Computed values

Compound  Space group  Theory  Result
orthorhombic PbAlO(BO3)  Pnma  DFT (LDA)  unit cell volume 310.8 Å³; number of atoms in the cell 28
hexagonal molybdenum diselenide  P-6m2  r²SCAN+rVV10  unit cell volume (Z = 1) 67.66 Å³; volume per atom 22.55 Å³
rhombohedral HfTa2CrC3  R3m  DFT (PBEsol)  unit cell volume (hexagonal axes) 246.0 Å³; number of formula units Z 3; volume per atom 11.71 Å³
trigonal BiCu3SnS4  P3  r²SCAN+rVV10  volume of the conventional unit cell (Z = 6) 1135 Å³